Calculated properties

We ran r2SCAN meta-GGA on lanthanum cobalt silver carbide (La<sub>2</sub>CoAgC) in P4/mmm, #123 and found that its incompressibility is 85 GPa.
We ran r2SCAN meta-GGA on lanthanum manganese gallium germanide (LaMn<sub>6</sub>GaGe<sub>5</sub>) in Amm2, #38 and found that its incompressibility is 74 GPa.